1. Zr4FeCu3 in P4/mmm: DFT (r2SCAN) magnetization 0.10 T, spin polarization at the Fermi level 3 %
2. GaMnFe<sub>2</sub> in P2<sub>1</sub>/m, no. 11: DFT (r2SCAN) formation energy per atom -0.1 eV atom⁻¹
3. AlMg<sub>2</sub> in Cmcm, no. 63: DFT (r2SCAN) Al 3p projected DOS at the Fermi level (states/eV per Al atom) 0.47
4. PtRhNi<sub>2</sub>Si<sub>2</sub> in P4mm, no. 99: DFT (r2SCAN) imaginary part of the interband dielectric function at 3 eV 15, imaginary part of the interband dielectric function at 5 eV 10